DFT results

crystal  symmetry  theory  remark  result
largely disordered Tl₃Ta on top of amorphous HfO₂, with 7 O/nm² at the interface  -  r2SCAN  a learned potential made the glass; this method failed its lab check  effective work function 4.643 eV
monoclinic Ba₃Br₃N  C2/m, monoclinic  r2SCAN+rVV10  -  distance to the next valence band 0.00 eV